HfWIn4 (F-43m) by PET-OMat-S (machine-learned potential) -> lowest zone-center optical phonon frequency (negative if imaginary) -72.58 cm⁻¹
AgCu3LuMg (R3m, #160) by PET-OMAD-S (machine-learned potential) -> lowest zone-center optical phonon frequency (negative if imaginary) 78.61 cm⁻¹
In2SMoO8 (Cmmm, #65) by MACE-MPA-0 (machine-learned potential) -> lowest zone-center optical phonon frequency (negative if imaginary) 80.29 cm⁻¹
Ag3Te2 (P4mm, #99) by SevenNet-0 (machine-learned potential) -> lowest zone-center optical phonon frequency (negative if imaginary) 32.66 cm⁻¹
WPtMo2S8 (P-6m2) by GFN1-xTB (tight binding) (remark: doubtful: it relaxed to a cell whose proportions differ from the given one's by over 8%) -> lowest zone-center optical phonon frequency (negative if imaginary) -121.8 cm⁻¹
BaPt2Zn2 (I4/mmm), at 1 GPa by HSE06 -> lowest zone-center optical phonon frequency (negative if imaginary) 63.94 cm⁻¹
ordered Ga0.4Al0.6As (Cm, #8), pressure: 1 GPa by GGA-PBEsol -> lowest zone-center optical phonon frequency (negative if imaginary) 68.23 cm⁻¹, mean high-frequency relative permittivity 10.83, directionally averaged long-wavelength refractive index 3.291
ordered Hg0.4Zn0.6S0.4Te0.6 (R3m, #160), (10-10) in-plane biaxial strain of -1% by r²SCAN -> lowest zone-center optical phonon frequency (negative if imaginary) 17.60 cm⁻¹
AlBN2 (Pm, #6), (100) in-plane biaxial strain of +1.2% by rev-vdW-DF2 -> lowest zone-center optical phonon frequency (negative if imaginary) 271.8 cm⁻¹, orientation-averaged phonon thermal conductivity at 300 K 61.51 W/(m K), directionally averaged lattice thermal conductivity at 300 K without isotope scattering 62.19 W/(m K)
AlGaInBSb4 (I-4, #82) by PET-OMAD-S (machine-learned potential) -> lowest zone-center optical phonon frequency (negative if imaginary) 58.73 cm⁻¹
ZnCd2SnO4 (Imma, #74) by GGA-PBEsol -> lowest zone-center optical phonon frequency (negative if imaginary) -102.8 cm⁻¹
Al4GaInN3P3 (Cm, #8) by SevenNet-l3i5 (machine-learned potential) -> lowest zone-center optical phonon frequency (negative if imaginary) 78.51 cm⁻¹
BaSn5 (P6/mmm) by GGA-PBEsol -> lowest zone-center optical phonon frequency (negative if imaginary) 34.92 cm⁻¹
diindium sulfide (In2S) (Cmcm, #63), (001) in-plane biaxial strain of -4.5% by HSE12s -> lowest zone-center optical phonon frequency (negative if imaginary) -67.64 cm⁻¹
A15 PtV3 (Pm-3n, #223), ε_[110] = -1.5%, uniaxial by GGA-PBEsol -> lowest zone-center optical phonon frequency (negative if imaginary) 90.21 cm⁻¹
MoHfSe2Te2 (P-6m2, #187) by rVV10 -> lowest zone-center optical phonon frequency (negative if imaginary) 18.09 cm⁻¹
CoPt3 (I4/mmm) by PET-OMat-S (machine-learned potential) -> lowest zone-center optical phonon frequency (negative if imaginary) 95.92 cm⁻¹
TaSn2Se4Te2 (C2/m, #12), (001) in-plane biaxial strain of -1% by rVV10 -> lowest zone-center optical phonon frequency (negative if imaginary) -79.00 cm⁻¹
ZnPtPdSc (F-43m, #216) by GGA-PBEsol -> lowest zone-center optical phonon frequency (negative if imaginary) 105.0 cm⁻¹
SrLiNaBr4 (Cm, #8), pressure: 1 GPa by PET-OMAD-S (machine-learned potential) -> lowest zone-center optical phonon frequency (negative if imaginary) 33.95 cm⁻¹
Mg2CaH6 (P4/mmm, #123), constrained to the SrMg2H6 lattice by HSE06 -> lowest zone-center optical phonon frequency (negative if imaginary) 116.0 cm⁻¹
Na3BrF2 (P-3m1, #164) by PET-MAD-S 1.6 (machine-learned potential) -> lowest zone-center optical phonon frequency (negative if imaginary) 88.82 cm⁻¹
AlNi7 (I4/mmm, #139), (100) in-plane biaxial strain of +0.75% by r²SCAN -> lowest zone-center optical phonon frequency (negative if imaginary) 147.9 cm⁻¹
Pb2CuO2F2 (I4/mmm), on the lattice of Ba2CuO2F2 by SevenNet-l3i5 (machine-learned potential) -> lowest zone-center optical phonon frequency (negative if imaginary) -86.29 cm⁻¹